{"formula": "C9H14N2O2S2", "sg": "P-1, no. 2", "xc": "r2SCAN+rVV10", "mean Bader basin volume (C) [Å³]": 8.1, "mean Bader basin volume (H) [Å³]": 6.3, "mean Bader basin volume (O) [Å³]": 15.7, "mean Bader basin volume (N) [Å³]": 10.6, "mean Bader basin volume (S) [Å³]": 32.2}
{"formula": "La2CoNi3Sb4", "sg": "P-4m2", "xc": "r²SCAN", "mean Bader basin volume (La) [Å³]": 22.2, "mean Bader basin volume (Co) [Å³]": 15.3, "mean Bader basin volume (Ni) [Å³]": 15.3, "mean Bader basin volume (Sb) [Å³]": 24.5}
{"formula": "Ta2Rh2GaSb", "sg": "I-42d, no. 122", "xc": "r²SCAN", "mean Bader basin volume (Ta) [Å³]": 15.6, "mean Bader basin volume (Rh) [Å³]": 20.8, "mean Bader basin volume (Ga) [Å³]": 16.1, "mean Bader basin volume (Sb) [Å³]": 22.1}
{"formula": "HfZrSnC", "sg": "P-3m1, no. 164", "xc": "r²SCAN", "mean Bader basin volume (Hf) [Å³]": 13.9, "mean Bader basin volume (Zr) [Å³]": 14.1, "mean Bader basin volume (Sn) [Å³]": 28.1, "mean Bader basin volume (C) [Å³]": 14.6}
{"formula": "C7H3ClN4", "sg": "P21/c, no. 14", "xc": "r2SCAN+rVV10", "mean Bader basin volume (C) [Å³]": 9.1, "mean Bader basin volume (H) [Å³]": 4.8, "mean Bader basin volume (N) [Å³]": 18.4, "mean Bader basin volume (Cl) [Å³]": 26.2}
{"formula": "Ba2PdAuSb2", "sg": "P-6m2, no. 187", "xc": "r2SCAN+rVV10", "mean Bader basin volume (Ba) [Å³]": 27.8, "mean Bader basin volume (Pd) [Å³]": 27.1, "mean Bader basin volume (Au) [Å³]": 30.2, "mean Bader basin volume (Sb) [Å³]": 34.2}
{"formula": "DyTi2Ga4", "sg": "I4/mmm, no. 139", "xc": "r²SCAN", "mean Bader basin volume (Dy) [Å³]": 17.0, "mean Bader basin volume (Ti) [Å³]": 12.4, "mean Bader basin volume (Ga) [Å³]": 20.4}
{"formula": "TaNi2Pt8", "sg": "C2/m, no. 12", "xc": "r²SCAN", "mean Bader basin volume (Ta) [Å³]": 11.3, "mean Bader basin volume (Ni) [Å³]": 10.4, "mean Bader basin volume (Pt) [Å³]": 16.3}
{"formula": "ZrCuZn5", "sg": "P4/mmm", "xc": "r²SCAN", "mean Bader basin volume (Zr) [Å³]": 14.8, "mean Bader basin volume (Cu) [Å³]": 14.4, "mean Bader basin volume (Zn) [Å³]": 16.2}
{"formula": "La4GaTeSe2", "sg": "P2/m, no. 10", "xc": "r2SCAN+rVV10", "mean Bader basin volume (La) [Å³]": 24.4, "mean Bader basin volume (Ga) [Å³]": 36.9, "mean Bader basin volume (Te) [Å³]": 40.5, "mean Bader basin volume (Se) [Å³]": 34.1}
{"formula": "Ca3Y4S8", "sg": "C2/m, no. 12", "xc": "r²SCAN", "mean Bader basin volume (Ca) [Å³]": 13.0, "mean Bader basin volume (Y) [Å³]": 15.0, "mean Bader basin volume (S) [Å³]": 31.1}
{"formula": "Rb3TiF7", "sg": "P4/mbm, no. 127", "xc": "r²SCAN", "mean Bader basin volume (Rb) [Å³]": 25.6, "mean Bader basin volume (Ti) [Å³]": 6.4, "mean Bader basin volume (F) [Å³]": 15.8}
{"formula": "Pt2Sb", "sg": "Aea2, no. 41", "xc": "r²SCAN", "mean Bader basin volume (Pt) [Å³]": 19.1, "mean Bader basin volume (Sb) [Å³]": 18.3}
{"formula": "Tl2Gd3Cu5S8", "sg": "Cm", "xc": "r²SCAN", "mean Bader basin volume (Tl) [Å³]": 28.2, "mean Bader basin volume (Gd) [Å³]": 16.1, "mean Bader basin volume (Cu) [Å³]": 13.9, "mean Bader basin volume (S) [Å³]": 24.9}
{"formula": "Pd2AuGa2", "sg": "P4/mbm, no. 127", "xc": "r²SCAN", "mean Bader basin volume (Pd) [Å³]": 16.7, "mean Bader basin volume (Au) [Å³]": 19.9, "mean Bader basin volume (Ga) [Å³]": 11.8}
{"formula": "D019 WCo3", "sg": "P63/mmc", "xc": "r²SCAN", "mean Bader basin volume (W) [Å³]": 13.5, "mean Bader basin volume (Co) [Å³]": 10.8}
{"formula": "Cu2P8Se3Br2", "sg": "Pbcm, no. 57", "xc": "r2SCAN+rVV10", "mean Bader basin volume (Cu) [Å³]": 14.6, "mean Bader basin volume (P) [Å³]": 20.9, "mean Bader basin volume (Se) [Å³]": 30.6, "mean Bader basin volume (Br) [Å³]": 34.9}
{"formula": "SrLaPt", "sg": "P4/mmm, no. 123", "xc": "r²SCAN", "mean Bader basin volume (Sr) [Å³]": 28.9, "mean Bader basin volume (La) [Å³]": 36.6, "mean Bader basin volume (Pt) [Å³]": 41.5}
{"formula": "C9H15F3O3", "sg": "P63, no. 173", "xc": "r2SCAN+rVV10", "mean Bader basin volume (C) [Å³]": 7.0, "mean Bader basin volume (H) [Å³]": 6.5, "mean Bader basin volume (O) [Å³]": 13.8, "mean Bader basin volume (F) [Å³]": 13.7}
{"formula": "Li3MgNi3O8", "sg": "P1, no. 1", "xc": "r2SCAN+U", "mean Bader basin volume (Li) [Å³]": 3.0, "mean Bader basin volume (Mg) [Å³]": 4.1, "mean Bader basin volume (Ni) [Å³]": 6.9, "mean Bader basin volume (O) [Å³]": 12.4}
{"formula": "CrBON", "sg": "Pmc21", "xc": "r²SCAN", "mean Bader basin volume (Cr) [Å³]": 10.6, "mean Bader basin volume (B) [Å³]": 1.5, "mean Bader basin volume (O) [Å³]": 10.3, "mean Bader basin volume (N) [Å³]": 10.9}
{"formula": "K3NaCu2F9", "sg": "P-3m1, no. 164", "xc": "r²SCAN", "mean Bader basin volume (K) [Å³]": 17.9, "mean Bader basin volume (Na) [Å³]": 7.2, "mean Bader basin volume (Cu) [Å³]": 7.6, "mean Bader basin volume (F) [Å³]": 13.8}
{"formula": "Zr13Bi3", "sg": "Amm2, no. 38", "xc": "r²SCAN", "mean Bader basin volume (Zr) [Å³]": 21.6, "mean Bader basin volume (Bi) [Å³]": 32.0}
{"formula": "Ba2CaPd9", "sg": "R-3m, no. 166", "xc": "r²SCAN", "mean Bader basin volume (Ba) [Å³]": 22.8, "mean Bader basin volume (Ca) [Å³]": 14.4, "mean Bader basin volume (Pd) [Å³]": 19.7}
{"formula": "Hf2Pd", "sg": "Fd-3m, no. 227", "xc": "r²SCAN", "mean Bader basin volume (Hf) [Å³]": 17.4, "mean Bader basin volume (Pd) [Å³]": 25.0}
{"formula": "La6AgTe8", "sg": "R-3", "xc": "r2SCAN+rVV10", "mean Bader basin volume (Ag) [Å³]": 21.4, "mean Bader basin volume (La) [Å³]": 24.5, "mean Bader basin volume (Te) [Å³]": 41.7}
{"formula": "BaAtF", "sg": "P4/nmm, no. 129", "xc": "r2SCAN+rVV10", "mean Bader basin volume (Ba) [Å³]": 25.7, "mean Bader basin volume (At) [Å³]": 50.0, "mean Bader basin volume (F) [Å³]": 14.8}
{"formula": "C5H4CdN10", "sg": "P-1", "xc": "r2SCAN+rVV10", "mean Bader basin volume (Cd) [Å³]": 15.1, "mean Bader basin volume (C) [Å³]": 8.4, "mean Bader basin volume (N) [Å³]": 14.1, "mean Bader basin volume (H) [Å³]": 5.7}
{"formula": "In3UI7", "sg": "P1", "xc": "r2SCAN+U", "mean Bader basin volume (In) [Å³]": 33.1, "mean Bader basin volume (U) [Å³]": 22.6, "mean Bader basin volume (I) [Å³]": 48.5}
{"formula": "TaRh5Al4", "sg": "P4/mmm", "xc": "r²SCAN", "mean Bader basin volume (Ta) [Å³]": 14.1, "mean Bader basin volume (Rh) [Å³]": 20.6, "mean Bader basin volume (Al) [Å³]": 4.9}
{"formula": "Zr3Pd4As4", "sg": "Pm, no. 6", "xc": "r²SCAN", "mean Bader basin volume (Zr) [Å³]": 14.1, "mean Bader basin volume (Pd) [Å³]": 18.4, "mean Bader basin volume (As) [Å³]": 21.2}
{"formula": "Cs2Pa3ReO12", "sg": "R-3m", "xc": "r²SCAN", "mean Bader basin volume (Cs) [Å³]": 42.0, "mean Bader basin volume (Pa) [Å³]": 15.9, "mean Bader basin volume (Re) [Å³]": 8.6, "mean Bader basin volume (O) [Å³]": 17.1}